DFT results

We ran PET-MAD-S 1.6 (machine-learned potential) on ordered AlAs0.25Sb0.75 in P-4m2 and found that its bulk elastic modulus is 54 GPa.
We ran r2SCAN on elpasolite Cs2NaYF6 in Fm-3m and found that its bulk elastic modulus is 38 GPa.
We ran r2SCAN on Sc2Rh5BeB2 in P4/mbm and found that its bulk elastic modulus is 209 GPa.
We ran MACE-MPA-0 (machine-learned potential) on Mg2ZnSnO4 in C2/m and found that its bulk elastic modulus is 62 GPa.
We ran r2SCAN on Ag4Zn3In in Immm and found that its bulk elastic modulus is 90 GPa.
We ran r2SCAN+U on BaCr(AsO4)2 in C2/m and found that its bulk elastic modulus is 65 GPa.
We ran r2SCAN on Sc3HfN3 in Pm-3m and found that its bulk elastic modulus is 194 GPa.
We ran r2SCAN on ThMn7Pt24 in Pm-3m and found that its bulk elastic modulus is 217 GPa.
We ran r2SCAN on Sc2S3 (scandium(III) sulfide) in Fddd and found that its bulk elastic modulus is 62 GPa.
We ran PET-OMAD-S (machine-learned potential) on TiNbGa2As2 in P4mm (on the lattice of TiNbSi2As2) and found that its bulk elastic modulus is 157 GPa.
We ran r2SCAN on LiBaBO3 in P21/c and found that its bulk elastic modulus is 72 GPa.
When Be7C2N2 in P-4m2 is calculated with r2SCAN, the bulk elastic modulus is 202 GPa.